Computed values

| crystal | symmetry | functional | ΔE_hull [meV per atom] | E_coh [eV/atom] | DOS at the Fermi level [per eV per atom] | band value of the electronic specific heat coefficient [mJ/(mol K²)] | density [g/cm^3] |
|---|---|---|---|---|---|---|---|
| Zr2V3Ru | R-3m | r²SCAN | 0.0 | 5.57 | 0.91 | 12.90 | 7.32 |